Calculated properties

crystal, space group, system, functional, off-diagonal share of the lattice thermal conductivity at 300 K in an MLIP-based BTE calculation [%], fractional four-phonon scattering rate Γ_4/Γ_tot of heat-carrying phonons at 300 K from the Boltzmann transport equation (BTE) using an ML interatomic potential [%], phonon MFP at 50% of cumulative κ_L at 300 K from the Boltzmann transport equation with an MLIP [nm], BTE-calculated a-axis lattice thermal conductivity κ_L at T = 300 K using a machine learning potential (MLP) [W/mK], MLIP-BTE κ_l ∥ b at 300 K [W/mK], lattice thermal conductivity κ_L in the c direction at 300 K from the phonon BTE with a machine learning interatomic potential [W/mK]
Be4PtTe4, P-43m, temperature: 300, "Boltzmann equation in PET-MAD, on a structure that the potential relaxed and DFT didn't", 7.85, 15.6, 9.1, 2.30, 2.30, 2.30